Computed values

CuLi$_4$NBrCl in Imm2, orthorhombic by HISS => unit cell volume 260.3 Å³, number of formula units Z 2
Zr2PdP3 in P-4m2 by HSE => unit cell volume 102.4 Å³, number of formula units Z 1, volume per atom 17.07 Å³
Co$_2$ScKO$_6$ in P4/mmm, tetragonal by GGA-PBEsol => unit cell volume 100.8 Å³, number of formula units Z 1, volume per atom 10.08 Å³
Na$_3$Cl$_2$I in P$\bar{3}$m1, trigonal by PET-MAD-S 1.6 (machine-learned potential) => unit cell volume 152.9 Å³, number of formula units Z 1
SnCaSr in Pnma, orthorhombic by r²SCAN => unit cell volume (12 atoms) 420.0 Å³
Ca2MnIr3Ge4 in P-4m2 by r²SCAN => unit cell volume (Z = 1) 181.3 Å³
ZnTaO3F in P-1 by r2SCAN+rVV10 => unit cell volume (12 atoms) 138.5 Å³
TiPb$_2$O$_6$ in P321, trigonal by r2SCAN+rVV10 => unit cell volume (27 atoms) 335.9 Å³
WNb in Fd$\bar{3}$m, cubic by PET-OMat-S (machine-learned potential) => unit cell volume 273.2 Å³, number of atoms in the cell 16, volume per atom 17.07 Å³
Fe in Fm$\bar{3}$m, cubic by GGA-PBE (remark: doubtful) => unit cell volume 41.51 Å³, number of atoms in the cell 4
C2H14F4O5SeZr in P-1 by rVV10 => unit cell volume 519.2 Å³, number of formula units Z 2
NaCdP in P4/nmm by HSE => unit cell volume 133.5 Å³, number of formula units Z 2, volume per atom 22.25 Å³
Ca$_2$GeO$_4$ in Fddd, orthorhombic by r²SCAN => unit cell volume 780.3 Å³, number of formula units Z 8
ScAlO$_2$H$_2$F$_4$ in Imma, orthorhombic by HSE => unit cell volume (40 atoms) 561.2 Å³
LaAuPb in P63mc by MACE-MPA-0 (machine-learned potential) => unit cell volume (Z = 2) 165.5 Å³
Co3Cu in Pmmm by MACE-MPA-0 (machine-learned potential) => unit cell volume (Z = 1) 44.87 Å³, volume per atom 11.22 Å³
GaIn$_3$AsSb$_3$ in R3m, rhombohedral by BEEF-vdW => unit cell volume (hexagonal axes) 814.3 Å³, number of formula units Z 3
TaSc$_2$AsO$_8$ in Cmmm, orthorhombic by r²SCAN => unit cell volume (Z = 2) 268.5 Å³
In$_3$Cu$_3$Pd$_4$Ni$_2$ in P3m1, trigonal by PET-OMat-S (machine-learned potential) => unit cell volume (Z = 1) 181.2 Å³
HgCd$_3$MgTe$_5$ in Cm, monoclinic by GGA-PBEsol => unit cell volume 682.5 Å³, number of atoms in the cell 20
Sr2ClF3 in Pn-3m by LDA => unit cell volume 221.6 Å³, number of atoms in the cell 12
V$_3$NaO$_8$ in P2$_1$/m, monoclinic by r2SCAN+rVV10 => unit cell volume (Z = 2) 291.6 Å³
GaP in R-3m by PBE+D3(BJ) => unit cell volume (hexagonal axes, 12 atoms) 248.6 Å³, volume per atom 20.72 Å³
SbAsN$_6$ in R3, rhombohedral by PET-OMAD-S (machine-learned potential) => unit cell volume (hexagonal axes, Z = 3) 281.5 Å³, volume per atom 11.73 Å³
Pt$_3$Zr$_5$ in P$\bar{4}$m2, tetragonal by r²SCAN => unit cell volume (Z = 1) 152.7 Å³, volume per atom 19.09 Å³
Ag$_3$Hg in Pm$\bar{3}$m, cubic by r2SCAN+rVV10 => unit cell volume 72.21 Å³, number of atoms in the cell 4, volume per atom 18.05 Å³
CoV in Fd$\bar{3}$m, cubic by r²SCAN => unit cell volume 189.1 Å³, number of formula units Z 8
CsPt2Se3 in R-3m by r²SCAN => unit cell volume (hexagonal axes, Z = 6) 1039 Å³, volume per atom 28.85 Å³
rocksalt PbTe in Fm$\bar{3}$m, cubic by r2SCAN+rVV10 => unit cell volume (8 atoms) 274.4 Å³
CrB-type AlHf in Cmcm, orthorhombic by GGA-PBEsol => unit cell volume 147.9 Å³, number of formula units Z 4
GdScO3 in Pnma by GGA-PBEsol => unit cell volume 246.0 Å³, number of atoms in the cell 20
Hf2TaV3C4 in P-3m1 by GGA-PBEsol => unit cell volume 123.1 Å³, number of formula units Z 1